First-principles data

GGA-PBEsol predicts that Mg6ZrSc7 [Amm2] has a cell volume (28 atoms) of 642.4 Å³ and a volume per atom of 22.94 Å³.
PET-OMat-S+D3(BJ) (machine-learned potential) predicts that AlGaIn₂Sb₃As [P1] has a cell volume of 241.1 Å³ and a number of formula units Z of 1.
rVV10 gives VP₂S₆ [R3] a cell volume (hexagonal axes, Z = 3) of 580.0 Å³.
GGA-PBEsol predicts that LaZnAl2Ga [I4mm] has a cell volume (Z = 2) of 196.0 Å³.
PET-OMat-S (machine-learned potential) predicts that rhodochrosite (MnCO₃) [R3̄c] (remark: not the ground state) has a cell volume (hexagonal axes, 30 atoms) of 323.1 Å³.
r2SCAN+rVV10 gives VInTe₂O₈ [P2₁/c] a cell volume of 665.3 Å³, a number of formula units Z of 4 and a volume per atom of 13.86 Å³.
SCAN gives MoVO₅ [P4/n] a cell volume of 184.0 Å³ and a number of atoms in the cell of 14.
PET-OMAD-S (machine-learned potential) gives TaGe₂ [Fddd] a cell volume (Z = 8) of 379.5 Å³ and a volume per atom of 15.81 Å³.
r²SCAN predicts that Y3Co2In4 [P-6] has a cell volume of 195.5 Å³ and a number of formula units Z of 1.
r²SCAN predicts that CaYTe2 [Fd-3m] has a cell volume of 1954 Å³ and a number of atoms in the cell of 64.
r²SCAN predicts that Co₂Ti₆N [P2₁/c] has a cell volume of 254.3 Å³, a number of formula units Z of 2 and a volume per atom of 14.13 Å³.
r²SCAN predicts that Ho2NiSb2 [P-4m2] has a cell volume (5 atoms) of 121.3 Å³.
r2SCAN+rVV10 predicts that AlCu₂La₂ [Immm] has a cell volume of 221.1 Å³, a number of atoms in the cell of 10 and a volume per atom of 22.11 Å³.
PBE+D3 gives AlBP₂ [P3m1] a cell volume of 63.63 Å³ and a number of atoms in the cell of 4.
LAK predicts that scheelite-type MoCaO₄ has a cell volume (Z = 4) of 314.1 Å³.
r²SCAN gives Li3Ca2US6 [C2/m] a cell volume of 499.0 Å³, a number of formula units Z of 2 and a volume per atom of 20.79 Å³.
RPBE gives NiAs₂S₆ [P3̄1m] a cell volume of 174.2 Å³ and a number of atoms in the cell of 9.
r²SCAN predicts that Hf₆ON₂ [P3̄1m] has a cell volume (Z = 1) of 138.3 Å³ and a volume per atom of 15.37 Å³.
r²SCAN gives NaAsTe2 [C2/c] a cell volume (Z = 4) of 506.2 Å³.
GGA-PBEsol predicts that Cd2HgZnS4 [Cm] has a cell volume of 750.7 Å³ and a number of atoms in the cell of 32.
r²SCAN gives HgCd₂S₂Te [P3m1] a cell volume of 171.8 Å³ and a number of formula units Z of 1.
GGA-PBEsol predicts that Ti₃SnCGe₃ [P3m1] has a cell volume of 144.7 Å³, a number of atoms in the cell of 8 and a volume per atom of 18.09 Å³.
GGA-PBEsol gives YLa₃As₄ [Cmmm] a cell volume (16 atoms) of 437.0 Å³.
GGA-PBE predicts that Sn₂GeSiSe₈ [Cmm2] has a cell volume of 645.8 Å³ and a number of formula units Z of 2.